1. Co$_{0.492}$Al$_{0.508}$ [Fm$\bar{3}$m, cubic], statistically disordered mixed crystal: DFT-r2SCAN (remark: The cell didn't keep the structure that is given, since it was strained by 26%, so its values are those of a distorted form) site-averaged size of the atomic-sphere spin moment on cobalt 1.43 μ_B